Calculated properties

At the r2SCAN level, CaSnGe [P3m1] shows a number of electrons in occupied 4p states per Ge atom of 3.3 and a DOS-weighted average of E − E_F over occupied Ge 4p states of -3.39 eV.

According to r2SCAN, BaLa3Ag4 [P4/mmm] has a number of electrons in occupied 4d states per Ag atom of 9.8 and a DOS-weighted average of E − E_F over occupied Ag 4d states of -4.98 eV.

At the r2SCAN level, Rh4In3Ga [P4/mmm] shows a number of electrons in occupied 4s states per Ga atom of 1.0, a DOS-weighted average of E − E_F over occupied Ga 4s states of -7.80 eV, a number of electrons in occupied 4p states per Ga atom of 2.0 and a DOS-weighted average of E − E_F over occupied Ga 4p states of -4.37 eV.

At the r2SCAN level, Ba3BiSn2O9 [P-3m1] shows a number of electrons in occupied 5p states per Ba atom of 5.9, a DOS-weighted average of E − E_F over occupied Ba 5p states of -12.20 eV, a number of electrons in occupied 6s states per Bi atom of 1.3, a DOS-weighted average of E − E_F over occupied Bi 6s states of -9.07 eV, a number of electrons in occupied 6p states per Bi atom of 1.2 and a DOS-weighted average of E − E_F over occupied Bi 6p states of -5.46 eV.

At the r2SCAN level, La2MoC2 [Pnma] shows a number of electrons in occupied 5d states per La atom of 2.0, a number of electrons in occupied 4f states per La atom of 0.2, a DOS-weighted average of E − E_F over occupied La 4f states of -1.72 eV, a number of electrons in occupied 4d states per Mo atom of 5.0, a DOS-weighted average of E − E_F over occupied Mo 4d states of -2.45 eV and a number of electrons in occupied 2p states per C atom of 3.2.

At the r2SCAN level, bilayer calcium ruthenate (Ca3Ru2O7) [Cmc21] shows a number of electrons in occupied 4d states per Ru atom of 5.9, a DOS-weighted average of E − E_F over occupied Ru 4d states of -4.13 eV, a number of electrons in occupied 2p states per O atom of 5.1 and a DOS-weighted average of E − E_F over occupied O 2p states of -4.33 eV.

At the r2SCAN level, Tl2Cu2Zr3S8 [C2/m] shows a number of electrons in occupied 6s states per Tl atom of 1.9, an occupied Tl 6s band center relative to the valence band maximum of -4.61 eV, a number of electrons in occupied 6p states per Tl atom of 0.9, a number of electrons in occupied 3d states per Cu atom of 9.6, an occupied Cu 3d band center relative to the valence band maximum of -2.35 eV and a number of electrons in occupied 4d states per Zr atom of 2.7.

According to r2SCAN, BaMgIn2Sn [Imm2] has a number of electrons in occupied 5s states per Sn atom of 1.5, a DOS-weighted average of E − E_F over occupied Sn 5s states of -7.74 eV, a number of electrons in occupied 5p states per Sn atom of 3.4 and a DOS-weighted average of E − E_F over occupied Sn 5p states of -2.59 eV.